Formula; Symmetry; System; Method; Remark; Result
ordered BeSe0.5S0.5; I-42d, no. 122; nitrogen-for-sulfur substitution (N_{S}); r2SCAN with HSE06 band edges; further charges may be stable; ZPL position for electron capture by a center of charge 0 3.42 eV
Na2BeB2O5; C2/c, no. 15; aluminum-for-beryllium substitution (Al_{Be}); r2SCAN with HSE06 band edges; -; "ZPL energy for hole capture by the 0 charge state 5.89 eV; structural relaxation energy after a defect of charge 0 captures a hole 2.35 eV; ⟨ħω⟩ (h⁺ capture, initial q = 0) 93 meV; HR factor S, lower limit (h⁺ capture, charge state 0) 25.3; classical barrier ΔEb for non-radiative hole capture in the 0 charge state 1.33 eV; free-to-bound emission peak (radiative hole capture, initial q = 0) 3.54 eV"